When rock-salt ThC (Fm-3m) is calculated with SCAN, the unit cell volume (8 atoms) is 153.2 Å³.

When Mg2Cd4S2Te3Se (C2) is calculated with PET-OMat-S (machine-learned potential), the unit cell volume is 604.7 Å³ and the number of formula units Z is 2.

When MgYAu2 (P4/mmm, No. 123) is calculated with MACE-MPA-0 (machine-learned potential), the volume of the unit cell (4 atoms) is 83.20 Å³ and the volume per atom is 20.80 Å³.

We ran PBE on Sn3Ge7C2 (Cm) and found that its conventional cell volume is 531.1 Å³ and its number of formula units Z is 2.

When C13H10ClNO2 (P-1, No. 2) is calculated with r2SCAN+rVV10, the unit cell volume is 536.8 Å³ and the number of formula units Z is 2.

We ran PBEsol on Cd8Zn2SeS7Te2 (C2, No. 5) and found that its volume of the unit cell is 1024 Å³ and its number of atoms in the cell is 40.

We ran LDA on NaO2Cl (Cmcm, No. 63) and found that its unit cell volume is 211.7 Å³, its number of formula units Z is 4 and its volume per atom is 13.23 Å³.

When Eu7O7Br4 (R3m, No. 160) is calculated with PBE, the cell volume V (hexagonal axes, 54 atoms) is 1155 Å³.

When SnSiO4 (C2/m) is calculated with r2SCAN, the volume of the unit cell is 450.5 Å³ and the number of atoms in the cell is 24.

We ran PBEsol on K3BrCl2F6 (C2/m, No. 12) and found that its conventional cell volume is 543.3 Å³ and its number of formula units Z is 2.

We ran SevenNet-l3i5 (machine-learned potential) on GeSb2Se2Te2 (Imm2, No. 44) and found that its unit cell volume is 419.7 Å³ and its number of formula units Z is 2.

We ran r2SCAN on Sr5CoP4 (Pnma, No. 62) and found that its unit cell volume is 1064 Å³, its number of formula units Z is 4 and its volume per atom is 26.61 Å³.

When Sc2MgRu (P4/mmm, No. 123) is calculated with r2SCAN, the unit-cell volume (4 atoms) is 80.96 Å³.

When CdHg5S2Te4 (P3m1, No. 156) is calculated with r2SCAN+rVV10, the unit cell volume is 378.1 Å³, the number of formula units Z is 1 and the volume per atom is 31.51 Å³.

We ran PET-OMAD-S (machine-learned potential) on Mo3Cu (Cmmm, No. 65) and found that its volume of the conventional unit cell is 115.5 Å³ and its number of atoms in the cell is 8.

We ran PBEsol on Ba3As2 (I-42d, No. 122) and found that its unit-cell volume (Z = 16) is 2882 Å³.

We ran r2SCAN+rVV10 on KCuThSeS2 (Cmcm, No. 63) and found that its unit cell volume (24 atoms) is 619.7 Å³.

When Fe2Ni3Ag3 (P4mm, No. 99) is calculated with PBE, the unit cell volume is 111.2 Å³ and the number of formula units Z is 1.

We ran PBEsol on NiCu5 (C2/m, No. 12) and found that its unit-cell volume (Z = 2) is 133.3 Å³.

When InGa2PAs2 (Imm2, No. 44) is calculated with LDA, the volume of the conventional unit cell is 276.7 Å³ and the number of formula units Z is 2.

When TiCo2Ge (P42/mmc) is calculated with PET-OMat-S (machine-learned potential), the unit cell volume (16 atoms) is 203.5 Å³ and the volume per atom is 12.72 Å³.

When LaAgInGa2 (Imm2, No. 44) is calculated with BEEF-vdW, the cell volume V (Z = 2) is 233.1 Å³ and the volume per atom is 23.31 Å³.

We ran PBE+U on Li4EuLu3Sn4 (P63mc, No. 186) and found that its unit cell volume is 559.2 Å³ and its number of atoms in the cell is 24.

We ran r2SCAN+D4 on LaBiTe (P4/nmm) and found that its cell volume V is 196.3 Å³ and its number of formula units Z is 2.